Computed values

* Ta5Nb [P2/m]: r²SCAN+D3(BJ)-ATM DOS(EF) 1.172 states/eV per atom
* PbSiGe2 [P3m1]: PBEsol DOS(EF) 0.148 states/eV per atom, mean Fermi velocity ⟨vF⟩ 3.883 10⁵ m/s
* NiZnGa₂ intermetallic [P3̄m1], at 4 gigapascals: r2SCAN DOS(EF) 0.455 states/eV per atom, mean Fermi velocity ⟨vF⟩ 8.682 10⁵ m/s